Calculated properties

r²SCAN gives tetragonal InMn2AgS4 in No. 121 a Néel transition temperature of 231 K, a TMF of 361 K, a TCW of -373 K, a total magnon bandwidth W_mag of 39 meV, a maximum magnon velocity v_max of 17 km s⁻¹ and a min. magnon speed of 8.7 km s⁻¹.
r²SCAN predicts that trigonal RhNiIO6 in No. 163 has a Néel transition temperature of 35 K, a TMF of 44 K, a TCW of -51 K, a total magnon bandwidth W_mag of 12 meV, a maximum magnon velocity v_max of 8.2 km s⁻¹ and a min. magnon speed of 5.6 km s⁻¹.
r2SCAN+U gives monoclinic CrGaO3 in No. 15 a Néel transition temperature of 26 K, a TMF of 63 K, a TCW of -6.9 K, a total magnon bandwidth W_mag of 14 meV, a maximum magnon velocity v_max of 2.0 km s⁻¹ and a min. magnon speed of 0.51 km s⁻¹.
r²SCAN gives orthorhombic MnNaSeS in No. 59 a Néel transition temperature of 46 K, a TMF of 184 K and a TCW of -342 K.
r2SCAN+rVV10 gives monoclinic platinum(V) fluoride in No. 15 a Néel transition temperature of 13 K, a TMF of 19 K, a TCW of -1.4 K, a total magnon bandwidth W_mag of 14 meV, a maximum magnon velocity v_max of 3.8 km s⁻¹ and a min. magnon speed of 1.6 km s⁻¹.
r²SCAN gives rhombohedral IrRh2MgO6 in No. 146 a Néel transition temperature of 46 K, a TMF of 62 K, a TCW of -50 K, a total magnon bandwidth W_mag of 34 meV, a maximum magnon velocity v_max of 20 km s⁻¹ and a min. magnon speed of 11 km s⁻¹.
r²SCAN gives orthorhombic lanthanum iron oxide in No. 74 a Néel transition temperature of 686 K, a TMF of 925 K, a TCW of -853 K, a total magnon bandwidth W_mag of 107 meV and a maximum magnon velocity v_max of 38 km s⁻¹. As measured, LaFeO3 (Pnma) has a Curie-Weiss temperature of -2000 K (very approximate, Curie-Weiss law poorly obeyed). As measured, LaFeO3 (perovskite, Pnma) has a Néel temperature of 738 K (Fe sublattice ordering, slightly canted).
r2SCAN+U gives orthorhombic manganese(II) tellurite in No. 62 a Néel transition temperature of 47 K, a TMF of 65 K, a TCW of -72 K, a total magnon bandwidth W_mag of 6.8 meV and a maximum magnon velocity v_max of 2.6 km s⁻¹. Experiment gives it a Néel temperature of 61 K (orthorhombic high-pressure form, MnSeO3 type) and a Curie-Weiss temperature of -130 K (orthorhombic high-pressure form, MnSeO3 type).